DFT results

PBEsol+DMFT gives tetragonal Hf4RuCo [No. 123] a Sommerfeld coefficient γ of 16.866 mJ/(mol K²).
PBEsol+DMFT gives tetragonal VAgAl2 [No. 123] a Sommerfeld coefficient γ of 4.512 mJ/(mol K²).
PBEsol+DMFT predicts that trigonal TaNbSi2C4 [No. 156] (-3% (10-10) biaxial strain) has a Sommerfeld coefficient γ of 6.904 mJ/(mol K²).
PBEsol+DMFT predicts that Zr10CrW [P-1] (-0.8% biaxial strain in the (001) plane) has a Sommerfeld coefficient γ of 42.97 mJ/(mol K²).
PBEsol+DMFT predicts that tetragonal Ru2Pt2NiAl5(1 1 0) surface [No. 123] (8.6 Å thick film) has a Sommerfeld coefficient γ of 10.95 mJ/(mol K²).
PBEsol+DMFT gives monoclinic PtNiS4 [No. 10] a Sommerfeld coefficient γ of 5.214 mJ/(mol K²).
PBEsol+DMFT gives cubic VMnFeGa [No. 216] (under uniaxial strain of +2.4% in the [111] direction) a Sommerfeld coefficient γ of 18.532 mJ/(mol K²).
PBEsol+DMFT gives orthorhombic Lu2HfIr3Co3In3 [No. 44] (remark: not the ground state) a Sommerfeld coefficient γ of 61.19 mJ/(mol K²).
PBEsol+DMFT gives tetragonal WMoAl2 [No. 99] a Sommerfeld coefficient γ of 4.228 mJ/(mol K²).
PBEsol+DMFT gives monoclinic HfTiSe2Te2 [No. 12] a Sommerfeld coefficient γ of 3.966 mJ/(mol K²).
PBEsol+DMFT gives monoclinic Fe2Zr3Si4 [No. 12] a Sommerfeld coefficient γ of 12.654 mJ/(mol K²).
PBEsol+DMFT predicts that tetragonal LaCoPdSb2 [No. 129] has a Sommerfeld coefficient γ of 6.655 mJ/(mol K²).
PBEsol+DMFT gives hexagonal CoIn(10-10) surface [No. 191] (10.4 Å thick film) a Sommerfeld coefficient γ of 39.10 mJ/(mol K²).
PBEsol+DMFT gives tetragonal Y3LuCo4C4 [No. 121] a Sommerfeld coefficient γ of 76.92 mJ/(mol K²).
PBEsol+DMFT gives the (100) surface of HfNb2Sn [P21/m] (4.2 Å film) a Sommerfeld coefficient γ of 14.944 mJ/(mol K²).
PBEsol+DMFT gives tetragonal Pd6NiAg [No. 123] (under uniaxial strain of +1% in the [001] direction) a Sommerfeld coefficient γ of 25.848 mJ/(mol K²).
PBEsol+DMFT predicts that orthorhombic Ru4AlGe5 [No. 38] has a Sommerfeld coefficient γ of 35.34 mJ/(mol K²).
PBEsol+DMFT gives Ta3Pd2 [I4/mmm] (-2% biaxial strain in the (001) plane) a Sommerfeld coefficient γ of 8.360 mJ/(mol K²).
PBEsol+DMFT gives cubic ZrCo2 [No. 227] a Sommerfeld coefficient γ of 12.606 mJ/(mol K²).
PBEsol+DMFT predicts that tetragonal CoNi5Mg2C2 [No. 139] has a Sommerfeld coefficient γ of 30.72 mJ/(mol K²).
PBEsol+DMFT gives hexagonal Hf2ZrRuN4 [No. 187] a Sommerfeld coefficient γ of 13.864 mJ/(mol K²).
PBEsol+DMFT predicts that tetragonal Y2CoPtB [No. 123] (+1.5% (110) biaxial strain) has a Sommerfeld coefficient γ of 12.975 mJ/(mol K²).
PBEsol+DMFT gives hexagonal TiNbSiC [No. 186] a Sommerfeld coefficient γ of 4.136 mJ/(mol K²).
PBEsol+DMFT predicts that Fe2Co4CGe2 [I4/mmm] has a Sommerfeld coefficient γ of 35.316 mJ/(mol K²).
PBEsol+DMFT gives VWGe2Si2 [C2/m] a Sommerfeld coefficient γ of 5.556 mJ/(mol K²).
PBEsol+DMFT gives B2 TiCo [Pm-3m] (+4.5% shear strain between [001] and [110]) a Sommerfeld coefficient γ of 10.700 mJ/(mol K²).
PBEsol+DMFT predicts that orthorhombic GdNiO3 [No. 62] has a Sommerfeld coefficient γ of 12.805 mJ/(mol K²).
PBEsol+DMFT gives monoclinic Ni2AgCu5 [No. 12] (under uniaxial strain of +1% in the [001] direction) a Sommerfeld coefficient γ of 18.112 mJ/(mol K²).
PBEsol+DMFT predicts that SrTiH4 [R-3m] (at 4 GPa) has a Sommerfeld coefficient γ of 7.206 mJ/(mol K²).
PBEsol+DMFT predicts that a free-standing 2D crystal of monoclinic TaMoS4 [No. 7] (1 monolayer) has a Sommerfeld coefficient γ of 5.964 mJ/(mol K²).
PBEsol+DMFT predicts that Heusler Ni2CuSb has a Sommerfeld coefficient γ of 5.368 mJ/(mol K²).
PBEsol+DMFT predicts that orthorhombic SrPdAuSi2 [No. 22] has a Sommerfeld coefficient γ of 4.790 mJ/(mol K²).